Calculated properties

With DFT-r2SCAN, we obtain for Li7DyS5 (P2/m) a formation energy per atom of -1.7 eV per atom.
Calculations on cubic zinc telluride ((110) in-plane biaxial strain of -1%) with PBEsol on HSE06 bands with spin–orbit coupling yield a one-third of the trace of the electron mobility tensor at room temperature of 1469 cm2/V·s, an electron mobility at room temperature averaged over directions in the strained plane of 1451 cm2/V·s, a μe,⊥(300 K) along the strain-plane normal of 1506 cm2/V·s, a directionally averaged hole mobility at room temperature of 239.2 cm2/V·s, a mean μp within the strained plane at room temperature of 291.0 cm2/V·s and a μp normal to the strained plane at room temperature of 135.6 cm2/V·s. As measured, unstrained ZnTe (zinc blende, F-43m) has a hole mobility of 100 cm²/(V s) (approximate). As measured, unstrained ZnTe (zincblende, F-43m) has an electron mobility of 340 cm²/(V s) (300 K).